Simulation summary

Q: What does HSE06 with r2SCAN's spin-orbit shift give for PtSeTe on HfSeS (remark: unreliable, as it has next to no gap)?
A: The calculated Eg(bottom layer) is 1.41 eV and the calculated Eg(top layer) is 1.13 eV.

Q: What does HSE06 with r2SCAN's spin-orbit shift give for a PbI2/HfSSe heterobilayer?
A: The calculated Eg(bottom layer) is 1.41 eV and the calculated Eg(top layer) is 2.54 eV.

Task: estimate the HSE06 with r2SCAN's spin-orbit shift result for a Mo0.25W0.75Te2/MoTe2 heterobilayer.
Answer: calculated Eg(bottom layer) 1.37 eV and calculated Eg(top layer) 1.22 eV

Task: estimate the HSE06 with r2SCAN's spin-orbit shift result for WS2 on SbI3.
Answer: calculated Eg(bottom layer) 2.416 eV and calculated Eg(top layer) 2.044 eV